Simulation summary

When VNi₁₄Si [No. 123] is calculated with DFT-r2SCAN, the mass density is 8.83 g/cc, the E_compound − E_competing phases is 33 meV/atom and the cohesive energy E_c is 4.79 eV/atom.
When MnAu₆Ge [No. 139] is calculated with DFT-r2SCAN, the cell volume per atom is 17.5 Å³/atom.
We ran DFT-HSE06 on SrMgN [No. 63] and found that its theoretical E_g is 0.00 eV.
When MnGaB [No. 65] is calculated with DFT-r2SCAN, the E_form is -0.23 eV/atom.
We ran r²SCAN+rVV10 with HSE06 band edges on a bismuth-on-fluorine antisite defect in Ca₂BiF [No. 14] and found that its ZPL position for hole capture by a center of charge -1 is 1.21 eV, its relaxation energy E_rel (hole capture, initial charge -1) is 0.46 eV, its mean phonon energy ħω for hole capture at q = -1 is 23 meV, its lower-bound Huang-Rhys factor for capture of a hole by the defect with charge -1 is 20.1, its classical activation barrier to radiationless hole capture at a centre of charge -1 is 0.31 eV and its free-to-bound emission peak (radiative hole capture, initial q = -1) is 0.75 eV.
When Ba₂H₃I [No. 164] is calculated with DFT-r2SCAN, the E_form is -1.06 eV/atom.
When RbK₂OCl [No. 127] is calculated with DFT-PBEsol (remark: doubtful), the static relative permittivity is 12.0.
When BiOF [No. 166] (+3% shear strain between [1-100] and [0001]) is calculated with HSE06+D3, the CBM effective mass is 0.53 mₑ.
We ran DFT-r2SCAN on Ho4Rh7Ge6 [Im-3m] and found that its per-atom electron population of the occupied Ge(4p) states is 2.8 and its Ge 4p-band center vs. E_F (occupied states) is -3.27 eV.
When Al2ZrS5 [P-3m1] is calculated with r²SCAN+rVV10, the mass density is 2.88 g/cc, the E_compound − E_competing phases is 100 meV/atom, the cohesive energy E_c is 4.97 eV/atom and the electronic density of states at the Fermi level N(E_F) is 0.11 per eV per atom.
We ran r²SCAN with HSE06 band edges on a vacancy on the carbon sublattice in o-MgB₁₂C₂ (remark: further charges may be stable) and found that its ZPL position for hole capture by a center of charge -1 is 1.65 eV, its relaxation energy E_rel (hole capture, initial charge -1) is 0.30 eV, its mean phonon energy ħω for hole capture at q = -1 is 77 meV, its lower-bound Huang-Rhys factor for capture of a hole by the defect with charge -1 is 3.9, its classical activation barrier to radiationless hole capture at a centre of charge -1 is 1.52 eV and its free-to-bound emission peak (radiative hole capture, initial q = -1) is 1.35 eV.
When Ba2BiRuO6 [Fm-3m] is calculated with r²SCAN + SOC, the anisotropy constant K is 0.23 MJ/m³ and the magnetic anisotropy energy (MAE) is 0.22 meV per magnetic atom.
When the P4/mmm TaRu (101)/Pca2₁ Bi₂MoO₆ (110) interface is calculated with r²SCAN+rVV10 (remark: this method failed a lab check: work of separation), the W_sep is 2.67 J/m².
When Mn2FeRu [P4mm] is calculated with DFT-r2SCAN, the magnetization M is 0.81 Bohr magnetons per atom.
We ran r²SCAN+rVV10 on Fm-3m KBr(100) on F-43m GaSb(110) and found that its W_sep is 0.17 J/m², its shortest nearest-neighbour distance across the interface is 2.60 Å and its interface dipole is -0.98 eV.
We ran r²SCAN+U+rVV10 on RbLiMnCl4 [P21/m] and found that its density of states effective mass for electrons is 7.2 mₑ, its effective density of states in the conduction band at 300 K is 4.8e+20 per cm³, its energy offset of the next same-spin conduction band is 0.03 eV, its m_h* is 14 mₑ, its density of states effective mass of holes is 13 mₑ and its VB effective density of states at 300 K is 1.2e+21 per cm³.
We ran r²SCAN+rVV10 on Na2InAlS4 [I-4] and found that its in-plane (ab) hole effective mass is 1.6 mₑ and its hole effective mass along [001] is 0.71 mₑ.
When BiGaAl2S6 [C2/c] (at 300 K) is calculated with r²SCAN+rVV10, the phonon thermal conductivity in the a direction inside one 100 nm grain is 0.61 W m-1 K-1, the lattice thermal conductivity along the b axis within a single 100 nm grain is 0.89 W m-1 K-1 and the intragranular κ_lat along the c axis (grain size 100 nm) is 1.8 W m-1 K-1.
When Mn₃FeIr₂ [No. 1] is calculated with DFT-r2SCAN, the B_0 is 161 GPa.
When AgNiSbS3 [P212121] is calculated with r²SCAN shifted to the HSE06 gap, the zero-frequency electronic refractive index is 3.12, the ε_inf is 9.76, the n at 589 nm is 4.36, the birefringence Δn at long wavelengths is 0.336, the optical birefringence at 589 nm is 0.872 and the direct absorption edge (α = 1 μm⁻¹) is 1.89 eV.
We ran r²SCAN + SOC on SrYCuTe₂Se [No. 63] and found that its valence-band spin splitting is 0.00 meV, its coefficient α of the SOC-induced valence-band spin splitting is 0.00 eV Å, its conduction-band spin splitting is 0.00 meV and its conduction-band spin-splitting constant α is 0.00 eV Å.
When SrCa₃Pt [No. 65] is calculated with DFT-r2SCAN, the C_abs/V of a small sphere in water (400–700 nm) is 51 μm²/μm³ and the C_abs/V of a small sphere in water (700–1350 nm) is 7.0 μm²/μm³.
We ran PET-MAD-S 1.6 (machine-learned potential) on BaPb₄Te₅ [No. 71] and found that its cell volume per atom is 36.8 Å³/atom.
We ran DFT-r2SCAN on Mg₂Ag₂In [No. 15] and found that its L* value is 87, its CIELAB a* (+ red, − green) is 1, its b* is -5 and its chroma (C*_ab) is 5.